{"compound": "K₂NiF₆", "space_group": "Fm-3m", "method": "MACE-MPA-0 (machine-learned potential)", "unit cell volume (Z = 4) [Å³]": 591.2}
{"compound": "LiNbIrGa", "space_group": "F-43m", "method": "PBE", "unit cell volume (16 atoms) [Å³]": 233.8}
{"compound": "Na2VSe2", "space_group": "P-3m1", "method": "r2SCAN+rVV10", "unit cell volume (Z = 1) [Å³]": 108.0}
{"compound": "Cs2NaGaSb2", "space_group": "Ibam", "method": "PBE", "unit cell volume [Å³]": 931.0, "number of formula units Z": 4}
{"compound": "In3VO4", "space_group": "Imm2", "method": "vdW-DF-C09", "unit cell volume [Å³]": 286.3, "number of atoms in the cell": 16}
{"compound": "Mn₂V₃O₈", "space_group": "C2/m", "method": "HSE06", "unit cell volume (26 atoms) [Å³]": 284.2}
{"compound": "Cs₂AuBiI₆", "space_group": "P4/mmm", "method": "PBE", "unit cell volume (10 atoms) [Å³]": 464.5, "volume per atom [Å³]": 46.45}
{"compound": "Ge2Sc2S5", "space_group": "P-3m1", "method": "LDA", "unit cell volume [Å³]": 174.3, "number of atoms in the cell": 9}
{"compound": "W₂MoS₆", "space_group": "P-6m2", "method": "r2SCAN+D3(BJ)", "unit cell volume (9 atoms) [Å³]": 166.3}
{"compound": "ZnSiBiSb", "space_group": "R3m", "method": "r2SCAN+rVV10", "unit cell volume (hexagonal axes, 12 atoms) [Å³]": 345.7}
{"compound": "Zn₃SiGe₂P₆", "space_group": "C2", "method": "PBEsol", "unit cell volume [Å³]": 463.9, "number of formula units Z": 2}
{"compound": "C15 PuIr₂", "method": "r2SCAN", "unit cell volume [Å³]": 432.5, "number of formula units Z": 8, "volume per atom [Å³]": 18.02}
{"compound": "YbAcBe₂Si₂", "space_group": "P6₃/mmc", "method": "r2SCAN", "unit cell volume [Å³]": 238.4, "number of formula units Z": 2}
{"compound": "Li₄TiS₄", "space_group": "I-42m", "method": "r2SCAN", "unit cell volume (18 atoms) [Å³]": 369.9, "volume per atom [Å³]": 20.55}
{"compound": "alpha-SrAl₂O₄", "method": "PBE", "unit cell volume (28 atoms) [Å³]": 396.2}
{"compound": "ScBr₂I", "space_group": "C2/m", "method": "r2SCAN+D3(BJ)", "unit cell volume (Z = 4) [Å³]": 532.3, "volume per atom [Å³]": 33.27}
{"compound": "Y3Fe2Mg", "space_group": "P4/mmm", "method": "r2SCAN", "remark": "doubtful: it relaxed to a cell whose proportions differ from the given one's by over 8%", "unit cell volume [Å³]": 142.0, "number of atoms in the cell": 6}
{"compound": "Ca₂MgSe₃", "space_group": "P-3m1", "method": "WC", "unit cell volume (6 atoms) [Å³]": 141.8}
{"compound": "Mg₃Mn(BF₄)₈", "space_group": "P2/m", "method": "r2SCAN+rVV10", "unit cell volume (Z = 1) [Å³]": 534.6, "volume per atom [Å³]": 12.15}
{"compound": "Ag₂CdGeSe₄", "space_group": "I-4", "method": "r2SCAN", "unit cell volume [Å³]": 423.7, "number of formula units Z": 2}
{"compound": "Li₂RaPbSe₄", "space_group": "I-42m", "method": "PET-MAD-S 1.6 (machine-learned potential)", "unit cell volume (Z = 2) [Å³]": 473.8}
{"compound": "Cd7SSe6", "space_group": "Imm2", "method": "MACE-MPA-0 (machine-learned potential)", "unit cell volume (28 atoms) [Å³]": 830.7, "volume per atom [Å³]": 29.67}
{"compound": "SrZn₃Ga", "space_group": "I4mm", "method": "r2SCAN+D3(BJ)", "unit cell volume [Å³]": 196.3, "number of atoms in the cell": 10}
{"compound": "AcAu₂", "space_group": "P6/mmm", "method": "r2SCAN+rVV10", "unit cell volume (3 atoms) [Å³]": 77.49}